Simulation summary

Calculations on a 2D sheet of red mercuric iodide (5L) with MACE-MPA-0+D3(BJ) (machine-learned potential) yield a cleavage energy of 0.20 J/m^2.
Calculations on a 2D sheet of trigonal GaYSe3 in P3m1 (1-layer) with DFT (LDA) yield a cleavage energy of 0.31 J/m^2.